Compound  Symmetry  System  Method  Frequency below which heat is carried in 100 nm grains (50%) [cm-1]  Frequency below which heat is carried in 100 nm grains (90%) [cm-1]
SrPdPt2O6  Cmmm  at 300 K  DFT (r2SCAN)  114  247
tetragonal NaLiAl2Te4  I-4, tetragonal  at 300 K  r2SCAN+rVV10  42  92
tetragonal HoVO4  I41/amd, tetragonal  at 600 K  DFT (r2SCAN)  73  322
orthorhombic MgGaF5  C2221, orthorhombic  at 300 K  DFT (r2SCAN)  78  244
BiMg2ScO6  R3  at 600 K  DFT (r2SCAN)  76  222
monoclinic HfTeO5  C2/c, monoclinic  at 300 K  DFT (r2SCAN)  107  231
orthorhombic Sr2BiAlSe5  Cmc21, orthorhombic  at 300 K  r2SCAN+rVV10  43  140
trigonal AlAsO4  P3121, trigonal  at 300 K  DFT (r2SCAN)  70  252